Calculated properties

Compound & Space group & Method & Result \\
\hline
monoclinic Bi₄O₃S₃ & No. 10 & PBEsol & cell volume (10 atoms) 202.1 Å³ \\
tetragonal BSi₂As & No. 122 & r2SCAN & volume of the conventional unit cell 259.6 Å³; number of formula units Z 4; volume per atom 16.22 Å³ \\
chalcopyrite BeGeN₂ & - & r2SCAN & unit-cell volume (Z = 4) 147.6 Å³; volume per atom 9.226 Å³ \\
orthorhombic MnCoS₂ & No. 33 & r²SCAN+rVV10 & cell volume (Z = 4) 309.0 Å³ \\
orthorhombic MoVTi₂N₂ & No. 44 & PBEsol & unit-cell volume (Z = 2) 140.3 Å³; volume per atom 11.70 Å³ \\
LaAg2In2 & I4/mmm & r2SCAN & unit-cell volume (Z = 2) 247.1 Å³ \\
B2 SiCo & - & PBEsol & unit cell volume (2 atoms) 20.86 Å³ \\
monoclinic Ti₂Hf₃Pb₅O₁₅ & No. 8 & r2SCAN & volume of the unit cell 684.5 Å³; number of formula units Z 2 \\
monoclinic Bi₆Sr₄Se₁₃ & No. 11 & r²SCAN+rVV10 & unit cell volume 1334 Å³; number of atoms in the cell 46 \\
monoclinic Ho₂NdK₃Te₆ & No. 12 & r²SCAN+rVV10 & unit cell volume (24 atoms) 847.0 Å³ \\
tetragonal ordered Ga₀.₄Al₀.₆P & No. 119 & GFN1-xTB (tight binding) & cell volume 436.4 Å³; number of atoms in the cell 20; volume per atom 21.82 Å³ \\
tetragonal LiKSe & No. 129 & PET-MAD-S 1.6 (machine-learned potential) & unit cell volume 146.6 Å³; number of formula units Z 2 \\